First-principles data

tetragonal EuNiGe3 (space group I4mm); DFT (r2SCAN); hull distance: 0.0 meV per atom; cohesion energy: 4.23 eV atom⁻¹; Fermi-level density of states: 0.42 per eV per atom; γ_band: 4.95 mJ/(mol K²); theoretical density: 7.75 g/cc
trigonal VMnFe (space group P3m1); DFT (r2SCAN); hull distance: 42 meV per atom; cohesion energy: 4.31 eV atom⁻¹; Fermi-level density of states: 0.41 per eV per atom; γ_band: 2.91 mJ/(mol K²); theoretical density: 7.17 g/cc
tetragonal RhPu2N2 (space group I4/mmm); DFT (r2SCAN); hull distance: 0.0 meV per atom; cohesion energy: 5.56 eV atom⁻¹; Fermi-level density of states: 0.82 per eV per atom; γ_band: 9.60 mJ/(mol K²); theoretical density: 13.58 g/cc; spin-orbit-corrected formation energy per atom: -1.307 eV atom⁻¹
orthorhombic Ti6MnFe5 (space group Cmmm); DFT (r2SCAN); hull distance: 0.0 meV per atom; cohesion energy: 4.77 eV atom⁻¹; Fermi-level density of states: 0.22 per eV per atom; γ_band: 6.4 mJ/(mol K²); theoretical density: 6.76 g/cc
SnSbAs (space group Imm2); r2SCAN+rVV10; hull distance: 44 meV per atom; cohesion energy: 3.13 eV atom⁻¹; Fermi-level density of states: 0.29 per eV per atom; γ_band: 2.04 mJ/(mol K²); theoretical density: 6.63 g/cc; spin-orbit-corrected formation energy per atom: -0.016 eV atom⁻¹
Nb6RhPt (space group Pm-3); DFT (r2SCAN); hull distance: 0.0 meV per atom; cohesion energy: 6.60 eV atom⁻¹; Fermi-level density of states: 0.87 per eV per atom; γ_band: 16.48 mJ/(mol K²); theoretical density: 10.34 g/cc; spin-orbit-corrected formation energy per atom: -0.395 eV atom⁻¹
tetragonal MoNi4Pd3 (space group I4/mmm); DFT (r2SCAN); hull distance: 97 meV per atom; cohesion energy: 4.53 eV atom⁻¹; Fermi-level density of states: 0.75 per eV per atom; γ_band: 14.24 mJ/(mol K²); theoretical density: 10.6 g/cc
orthorhombic Mg6PtCu2 (space group Immm); DFT (r2SCAN); hull distance: 57 meV per atom; cohesion energy: 2.91 eV atom⁻¹; Fermi-level density of states: 0.36 per eV per atom; γ_band: 7.74 mJ/(mol K²); theoretical density: 4.88 g/cc; spin-orbit-corrected formation energy per atom: -0.266 eV atom⁻¹
La4RuIr2 (space group C2/m); DFT (r2SCAN); hull distance: 19 meV per atom; cohesion energy: 5.76 eV atom⁻¹; Fermi-level density of states: 0.52 per eV per atom; γ_band: 8.54 mJ/(mol K²); theoretical density: 9.68 g/cc; spin-orbit-corrected formation energy per atom: -0.565 eV atom⁻¹
Y4Cu3Sb8 (space group I-42m); DFT (r2SCAN); hull distance: 5 meV per atom; cohesion energy: 3.98 eV atom⁻¹; Fermi-level density of states: 0.28 per eV per atom; γ_band: 9.8 mJ/(mol K²); theoretical density: 7.01 g/cc; spin-orbit-corrected formation energy per atom: -0.744 eV atom⁻¹
orthorhombic Tm6Ni2Sn (space group Immm); DFT (r2SCAN) (remark: 4f levels left out); hull distance: 29 meV per atom; Fermi-level density of states: 0.73 per eV per atom; γ_band: 15.57 mJ/(mol K²); theoretical density: 9.61 g/cc; spin-orbit-corrected formation energy per atom: -0.463 eV atom⁻¹
Ti3Rh4Si (space group Pmma); DFT (r2SCAN); hull distance: 90 meV per atom; cohesion energy: 5.89 eV atom⁻¹; Fermi-level density of states: 0.72 per eV per atom; γ_band: 13.60 mJ/(mol K²); theoretical density: 8.53 g/cc